hexagonal ZrYB₄ (P6/mmm) by r²SCAN => volume 11.1 Å³ per atom
Fm-3m CaO(100) on Pnma YCuS2(001) by r2SCAN+rVV10 => work of separation 0.555 J/m², shortest distance across 1.90 Å, interface dipole -1.23 eV